Simulation summary

[r2SCAN meta-GGA] Be4CoLi (space group #216): total spin moment = 0.00 μB per formula unit
[r2SCAN meta-GGA] Hf3Rh3Ti2 (space group #193): net magnetic moment = 0.00 μB/formula unit
[r2SCAN meta-GGA] Ca3Ga3Li (space group #12): total spin moment per formula unit = 0.00 μB
[r2SCAN meta-GGA] Ca2GeZn (space group #31): magnetic moment = 0.00 μB/formula unit
[DFT (PBEsol)] GaGd2Ir3 (space group #166) (remark: other calculations of this phase find no net moment): total spin moment = 14.03 μB/formula unit
[LAK] Ir2O8RuTa (space group #35) (remark: another spin order may be lower): net magnetic moment = 1.00 μB/formula unit
[r2SCAN+rVV10] BaPbTe2 (space group P41212): total spin moment = 0.00 μB/formula unit
[r2SCAN meta-GGA] As2BaPd3 (space group #191): net magnetisation = 0.00 μB per formula unit
[HSE06 hybrid DFT] MnFeV2O7 (space group C2) (remark: another spin order may be lower): net magnetisation = 9.00 μB per formula unit
[r2SCAN meta-GGA] Mo8O48Rb8Sb6TeW (space group #5): total magnetic moment = 0.00 μB/formula unit
[BLYP] CoFeNiPd (space group #47) (remark: another spin order may be lower): total spin moment = 5.42 μB per formula unit
[r2SCAN meta-GGA] HfB2O5 (space group P21/c): magnetic moment = 0.00 μB per formula unit
[r2SCAN meta-GGA] Ga2InP3 (space group #9): net moment m per formula unit = 0.00 μ_B
[LAK] Al2GaGdO6 (space group #8) (remark: another spin order may be lower): magnetic moment = 7.0 μB per formula unit
[r2SCAN0] YAP (AlO3Y): magnetic moment per formula unit = 0.00 μB
[r2SCAN+U] Cs2F12LiV3 (space group #166) (remark: the magnetic order is undecided): net magnetic moment = 6.00 μB/formula unit
[r2SCAN+rVV10] Cs2O3Sn2 (space group #59): total magnetic moment per formula unit = 0.00 μB
[r2SCAN meta-GGA] Si2Te3 (space group C2/m): total spin moment = 0.00 μB per formula unit
[DFT (PBEsol)] L12 Co3Ti (space group #221) (remark: doubtful): net moment = 2.31 μB/formula unit
[HSE06 hybrid DFT] Rb2AgTiF6 (space group Fm-3m) (remark: another spin order may be lower): total magnetic moment = 1.0 μB per formula unit
[DFT (PBEsol)] Re2IrAl2 (space group I4/mmm): total spin moment = 0.00 μB per formula unit
[r2SCAN meta-GGA] KCrMoF6 (space group I-4m2): total spin moment per formula unit = 0.00 μB
[r2SCAN meta-GGA] Cr2Fe5Ni (space group #139) (remark: doubtful; another spin order may be lower): magnetic moment per formula unit = 5.72 μB
[DFT (PBEsol)] CrSSe (space group #156) (remark: another spin order may be lower): total spin moment per formula unit = 2.11 μB